r²SCAN+rVV10 predicts that C<sub>15</sub>H<sub>18</sub>N<sub>2</sub>O<sub>4</sub>S (No. 2) has a nearest neighbours (H–N) of 1.02 Å, a nearest neighbours (C–H) of 1.08 Å, a nearest neighbours (C–O) of 1.23 Å, a nearest neighbours (C–N) of 1.37 Å, a nearest neighbours (C–C) of 1.38 Å and a nearest neighbours (O–S) of 1.44 Å.
r²SCAN+rVV10 with HSE06 band edges gives Fm-3m Au(111) on P42/mnm SnO2(100), fit 3 (remark: this method failed a lab check: a barrier's change between two metals on one substrate) an electron barrier of -0.200 eV and a hole barrier of 3.05 eV. In experiments on Au on SnO2, the Schottky barrier for electrons is 0.98 eV (298 K, photoresponse).
DFT (r2SCAN) predicts that Ni3Ag2IrCu9 (Cm) has a density of states within about 0.4 eV of the Fermi level of 0.578 states/eV per atom, a spin polarisation near the Fermi level of -36.03 % and a largest spin moment on one atom of 0.676 μB.
DFT (r2SCAN) predicts that NiAsSe (P21/c) has a resistivity times mean free path along worst axis of 21.5 ×10⁻¹⁶ Ω m² and a spin polarisation of current of 2 %.
HSEsol predicts that Cl6 K2 Na1 Sb1 (No. 14) has a theoretical least direct gap of 4.22 eV, a theoretical band gap with spin-orbit coupling of 3.97 eV, a density of 2.59 g/cm³ and an energy above competing phases of 10 meV/atom.
hybrid DFT (HSE06) gives CdZn3SeTeS2 (Pmm2) a lowest optical phonon at the zone centre (negative if imaginary) of 49.93 cm⁻¹.
r²SCAN and HSE06 gives Gd3 O6 Y1 (No. 148) a strongest infrared line of 304 cm-1, a strongest infrared line's intensity of 2756 km/mol, a total infrared intensity of 8352 km/mol and a highest polar longitudinal frequency of 614 cm-1.
hybrid DFT (HSE06) gives Co4 Ge1 In3 (No. 123) (at a pressure of 10 GPa) a theoretical band gap of 0.00 eV.
DFT (r2SCAN) predicts that Rh1 Te2 Zr6 (No. 189) has a bulk modulus of 122 GPa.
r²SCAN + SOC gives p-type transport in Ba1 Na1 O7 Sc1 Si2 (No. 11) a highest power factor over relaxation time (300 K) of 12 ×10¹⁰ W/(m K² s), a highest power factor over relaxation time (600 K) of 19 ×10¹⁰ W/(m K² s) and a highest power factor over relaxation time (900 K) of 22 ×10¹⁰ W/(m K² s).
hybrid DFT (HSE06) gives the sulfur-tin pair (S<sub>As</sub>–Sn<sub>In</sub>) in CuAu-I ordered In<sub>0.5</sub>Ga<sub>0.5</sub>As (No. 115) (ordered alloy structure) (remark: shallow levels aren't counted) an only stable charge of 2 e.
r²SCAN+rVV10 gives In1 Na2 Np3 Te6 (No. 12) a cohesive energy of 4.08 eV/atom and a density of 6.74 g/cm³.
DFT (r2SCAN) predicts that Al1 Ir1 Pd1 Sc1 (No. 216) has an absorption of a small sphere in water (400 to 700 nm) of 22 μm²/μm³ and an absorption of a small sphere in water (700 to 1350 nm) of 6.2 μm²/μm³.
r²SCAN+rVV10 gives P6/mmm TiB2(10-11) on Fm-3m Au(111) a work of separation of 2.64 J/m², a shortest distance across of 2.16 Å and a contact potential of -0.605 eV.
r²SCAN + SOC predicts that Al1 Fe8 Ta2 Ti1 (No. 156) has a magnetic anisotropy constant of -0.85 MJ/m³, a magnetic anisotropy energy of -0.10 meV per magnetic atom and a spin magnetisation of 1.12 T.
DFT (r2SCAN) gives Hf3Ta2Ge3 (P63/mcm) (remark: −2.61 eV on another face) an adsorption energy of F by r2SCAN of -2.996 eV.